Simulation summary

| compound | symmetry | system | theory | remark | result |
|---|---|---|---|---|---|
| RuBiAsO | P4/nmm, #129 | - | r²SCAN | - | cell volume per atom 18 Å³ per atom |
| Dy3Ni6Si2 | Im-3m, #229 | - | r²SCAN | - | plasmonic FOM (−Re ε/Im ε) at 633 nm 0.43; solar absorptance of an opaque sample 40 %; daylight transmittance of a 10 nm film 21 %; mean imaginary part of the interband dielectric function from 800 to 2500 nm 42 |
| Ca6RhPt | Amm2, #38 | - | r2SCAN+rVV10 | - | 4d-projected electron count per Rh site in the occupied bands 9.1; rhodium 4d band centre (filled states only, Fermi level at zero) -1.80 eV; 5d-projected electron count per Pt site in the occupied bands 9.5; platinum 5d band centre (filled states only, Fermi level at zero) -3.10 eV |
| Cu3Te2 | P-421m, #113 | - | r²SCAN | - | unscreened plasma energy of the conduction electrons 2.83 eV; lowest unscreened intraband plasma energy over electric-field directions 2.60 eV; lowest bulk plasmon energy 15.95 eV; solar absorptance of an opaque sample 63 %; daylight transmittance of a 10 nm film 62 %; bandwidth of hyperbolic dispersion 0.00 eV |
| GaBiV2O8 | P-1 | - | TASK | doubtful | hole effective mass (harmonic mean over directions) 1.731 m0 |
| SrSnN | P4/nmm, #129 | - | r²SCAN | - | bare plasma frequency ωpl 5.06 eV; rms electron group velocity at EF 10.5 ×10⁵ m/s; ρ·λ 22.5 ×10⁻¹⁶ Ω m²; lowest Drude plasma frequency 1.41 eV; Drude plasma energy (maximum over directions) 6.11 eV; resistivity scaling figure of merit ρλ for the best axis 15.7 ×10⁻¹⁶ Ω m² |
| HfZrSe6 | Pm, #6 | in the HfZrS6 lattice | rev-vdW-DF2 | - | computed band gap 0.0 eV |
| C12H12CdN4O5S | P-1, #2 | - | r2SCAN+rVV10 | - | 4d-projected electron count per Cd site in the occupied bands 10; Cd 4d-band center vs. VBM (occupied states) -6.21 eV; 2p-projected electron count per C site in the occupied bands 2.6; C 2p-band center vs. VBM (occupied states) -4.78 eV; 2p-projected electron count per O site in the occupied bands 4.8; O 2p-band center vs. VBM (occupied states) -3.26 eV |
| CuMg2InSe4 | I-42m, #121 | - | r2SCANh | without LO-TO splitting | maximum zone-center phonon frequency (no LO-TO splitting) 297 cm⁻¹ |
| CaPdBN | P4/nmm, #129 | (100) facet, CaPdBN-terminated, with CaPdBN beneath | r²SCAN | - | mean of the two principal surface stresses (tension positive) 1.0 N/m |
| Au5Ga4 | I4/m, #87 | - | r²SCAN | - | ε″ (interband, 0.5 eV) 89; ε″ (interband, 0.75 eV) 73; ε″ (interband, 1 eV) 58; ε″ (interband, 1.25 eV) 33; ε″ (interband, 1.5 eV) 26; ε″ (interband, 2 eV) 20 |
| MoRe4N3 | P63/mmc, #194 | - | r²SCAN | - | modulus of rigidity 224 GPa; elastic modulus (E) 569 GPa |
| CsGaSe3 | P21/c, #14 | point defect Br_{Se}, Wyckoff 4e, x = 0.5, y = 0.67, z = 0.69 | r2SCAN+rVV10 with HSE06 band edges | further charges may be stable | (+/-) level relative to the valence band maximum 1.16 eV; (+/-) level's depth below the conduction band minimum 1.57 eV |
| ilmenite-type TiSnO3 | R-3, #148 | point defect Sb_{Sn} | r2SCAN+rVV10 with HSE06 band edges | further charges may be stable | ZPL (h⁺ capture at q = 0) 1.36 eV; reorganisation energy λ for hole capture by a centre of charge 0 0.67 eV; mean phonon energy Eph for capture of a hole by the 0 charge state 68 meV; Huang–Rhys factor (lower bound) for hole capture in the 0 charge state 10.0; classical hole capture barrier from the configuration coordinate diagram (initial charge 0) 0.17 eV; PL peak position for radiative hole capture by the 0 charge state 0.69 eV |
| TaMo2N3 | P-6m2, #187 | - | r²SCAN | - | ΔHf -0.8 eV atom⁻¹ |
| Zr3Al3C5(0001) [P63/mmc] on top of SrSnO3(010) [Pnma] | - | - | r2SCAN+rVV10 | - | shortest interatomic distance across the interface 1.80 Å; interface dipole barrier -0.392 eV |
| InSnVF6 | P1, #1 | - | r2SCAN+U+rVV10 | - | constant-volume specific heat capacity at 298 K 0.494 kJ/(kg K) |
| CaCu2S2 | P-3m1, #164 | point defect Li_{Ca} | r2SCAN with HSE06 band edges | - | (0/-) level relative to the valence band maximum 0.07 eV; (0/-) level's depth below the conduction band minimum 2.35 eV |
| Co3RhSn3Ge3Te6 | R-3, #148 | temperature: 300, bands: hse06, carriers: electrons, doping: 19 | r2SCAN's bands fitted to HSE06's (with spin-orbit coupling) | - | HSE06+SOC band gap of the bands used 0.92 eV |
| Pt(111) [Fm-3m] on top of Ti3AlC(100) [Pm-3m], lattice match 3 | - | - | r2SCAN+rVV10 | - | interfacial work of separation 5.17 J/m^2; shortest interatomic distance across the interface 2.41 Å; contact potential difference Φ(film) − Φ(substrate) 2.01 eV |
| K2ReN3 | Cmcm | - | r²SCAN | - | 3p-projected electron count per K site in the occupied bands 6.0; K 3p-band center vs. VBM (occupied states) -13.24 eV; 5d-projected electron count per Re site in the occupied bands 4.3; Re 5d-band center vs. VBM (occupied states) -4.27 eV; 2p-projected electron count per N site in the occupied bands 4.1; N 2p-band center vs. VBM (occupied states) -2.30 eV |
| MgGe2O5 | P-1, #2 | at a temperature of 600 K | r²SCAN | - | ω at 50% κph accumulation 92 cm⁻¹; ω at 90% κph accumulation 300 cm⁻¹ |
| CaPdZnGa | R3m | - | PET-OMAD-S (machine-learned potential) | - | Hill shear modulus 24.72 GPa; VRH Young's modulus 64.80 GPa; elastic stiffness constant C11 136.4 GPa; elastic stiffness constant C12 80.38 GPa; elastic stiffness constant C13 27.32 GPa; elastic stiffness constant C33 54.41 GPa |
| Sr2NiAuIn4 | Amm2, #38 | - | r²SCAN | - | EFG Vzz (Ni) -2.07 ×10²¹ V/m²; electric field gradient asymmetry η at the nickel nucleus 0.56; modulus of the nickel nuclear quadrupole coupling e²Qq/h 8.11 MHz; highest zero-field quadrupole resonance frequency of the Ni nuclei 4.26 MHz |